Calculated properties

[r²SCAN+rVV10 with HSE06 band edges] P6_3/mmc Hf(0001)/Cm AlGa3N4(010) [wurtzite (11-20)] interface (remark: this method failed a lab check: a barrier's change between two metals on one substrate): n-type barrier height = 0.884 eV, p-type barrier height = 2.85 eV
[r²SCAN+rVV10 with HSE06 band edges] Cu3Au(111) on a Na2O(111) (antifluorite structure) substrate: n-type barrier height = 2.55 eV
[r²SCAN with hybrid band edges] a-P0.9La0.1O2.4 gate dielectric on GaN (remark: a learned potential made the glass; this method failed a lab check: barrier for electrons): band offset CBM(P0.9La0.1O2.4) − CBM(GaN) = 5.162 eV
[r²SCAN+rVV10 with HSE06 band edges] Pm-3m ScAl3(100)/Cmcm InBr(010) interface (remark: this method failed a lab check: a barrier's change between two metals on one substrate): n-type barrier height = 0.17 eV, p-type barrier height = 1.14 eV
[r²SCAN with HSE06 band edges] WB2 on GaN(10-10) (remark: this method failed its lab check): n-type barrier height = 0.57 eV, p-type barrier height = 2.58 eV
[r²SCAN+rVV10 with HSE06 band edges] P6_3/mmc Zn(0001)/Pnma YF3(010) interface (remark: this method failed a lab check: a barrier's change between two metals on one substrate): n-type barrier height = 3.38 eV, p-type barrier height = 6.93 eV
[r²SCAN+rVV10 with HSE06 band edges] Fd-3m PrPt2(100)/P4/nmm BaHCl(001) interface (remark: this method failed a lab check: a barrier's change between two metals on one substrate; 4f levels left out): n-type barrier height = 1.17 eV, p-type barrier height = 3.26 eV
[r²SCAN+rVV10 with HSE06 band edges] Im-3m Ta(100)/Pnma GeSe(100) interface (remark: this method failed a lab check: a barrier's change between two metals on one substrate): n-type barrier height = 0.0508 eV, p-type barrier height = 1.28 eV
[r²SCAN with HSE06 band edges] LaSi2–InGaP2(110) interface (remark: this method failed a lab check: a barrier's change between two contacts on one III–V crystal; this method failed a lab check: a barrier's change between two nitrides or other such compounds on Si or Ge): n-type barrier height = 0.778 eV, p-type barrier height = 0.956 eV
[r²SCAN+rVV10 with HSE06 band edges] Pm-3m HfIr3(110)/Fm-3m CdO(100) interface (remark: this method failed a lab check: a barrier's change between two metals on one substrate): n-type barrier height = -1.15 eV, p-type barrier height = 2.03 eV
[r²SCAN with HSE06 band edges] Nb6C5–diamond(110) interface (remark: this method failed its lab check): n-type barrier height = 4.31 eV, p-type barrier height = 0.98 eV
[r²SCAN with HSE06 band edges] PtGe–InAlAs2(110) interface (remark: this method failed a lab check: a barrier's change between two contacts on one III–V crystal; this method failed a lab check: a barrier's change between two nitrides or other such compounds on Si or Ge): n-type barrier height = 0.616 eV, p-type barrier height = 0.745 eV
[r²SCAN+rVV10 with HSE06 band edges] Ir(111) on a CaO(001) (rock salt structure) substrate: n-type barrier height = 3.29 eV
[r²SCAN+rVV10 with HSE06 band edges] P4_2/mnm TaO2(100)/F-43m ZnSe(110) interface (remark: this method failed a lab check: a barrier's change between two metals on one substrate): n-type barrier height = 0.930 eV, p-type barrier height = 1.41 eV
[r²SCAN+rVV10 with HSE06 band edges] ML WSe2/RuAl(110) interface (remark: this method failed a lab check: a barrier's change between two contacts, against spectra): n-type barrier height = 0.849 eV, p-type barrier height = 0.900 eV
[r²SCAN with HSE06 band edges] WC–4H-SiC(0001) interface (remark: this method failed its lab check): n-type barrier height = 1.81 eV, p-type barrier height = 1.33 eV; vs observed: WC on SiC (4H): Schottky barrier for electrons = 1.12 eV (as-deposited contact, average, forward I-V); WC on SiC (6H): Schottky barrier for holes = 1.81 eV (p-type, contact deposited at 900 C)